formula & space group & functional & shear modulus (Hill average) [GPa] & Young's modulus (Hill average) [GPa] & elastic constant C11 [GPa] & elastic constant C12 [GPa] & elastic constant C44 [GPa] & Poisson's ratio (Hill average) \\
\hline
CuZnP & F-43m & PET-OMat-S (machine-learned potential) & 43.57 & 112.4 & 135.7 & 65.59 & 50.40 & 0.289 \\